DFT results

When MgAgAl₂ (space group Cmcm, orthorhombic) is calculated with DFT (r2SCAN), the bandwidth of hyperbolic dispersion is 0.00 eV and the interband ε_2 averaged over 800–2500 nm is 33. When the (0001) face of Na₁₄Mn₂O₉ (space group P-3, trigonal) (terminated by 3 Na over 3 O, from the bulk band edges) is calculated with r2SCAN+U, the surface EA is 1.08 eV. When Hf₂SnGeO₈ (space group Pmmm, orthorhombic) is calculated with vdW-DF-cx (remark: doubtful: it includes the strain energy of another functional's geometry), the total-energy difference E − E(ordered Immm) is 14.62 meV atom⁻¹. When C₁₈H₂₈CuF₂N₄O₆ (space group P-1, triclinic) is calculated with r2SCAN+rVV10, the calculated direct band gap is 2.32 eV. We ran DFT (r2SCAN) on La₄Ni₂Hg₃ (space group P2/m, monoclinic) and found that its DOS at the Fermi level is 0.68 per eV per atom. When KRbNaHoF₆ (space group P4₂/mmc, tetragonal) is calculated with hybrid DFT (HSE06), the net magnetization is 0.40 μ_B/atom. When the (100) face of tetragonal Mo₅Si₃ is calculated with DFT (r2SCAN), the surface energy is 2.55 J/m^2. When PbVOBr₄ (space group C2, monoclinic) is calculated with hybrid DFT (HSE06), the size of the largest magnetic moment inside any vanadium atomic sphere is 0.74 Bohr magnetons and the size of the largest magnetic moment inside any oxygen atomic sphere is 0.12 Bohr magnetons.